Simulation summary

crystal, space group, system, functional, Sommerfeld coefficient [mJ/(mol K²)]
RuTa2Ge2, No. 127, -, PBEsol+DMFT, 3.170
V2ZrHfSe8, No. 10, external pressure of 3 GPa, PBEsol+DMFT, 47.23
SnPd3, No. 225, constrained to the Li3Sn lattice, PBEsol+DMFT, 3.784
Co2TiTa, No. 47, Pmmm-type ordering, PBEsol+DMFT, 24.368
Al4Co4Rh2Ru2TiTa3, No. 42, -, PBEsol+DMFT, 67.15
Al3AgTi, No. 156, -, PBEsol+DMFT, 8.715
VP4, C2/c, -, PBEsol+DMFT, 8.815
PbTi8, No. 139, -, PBEsol+DMFT, 29.772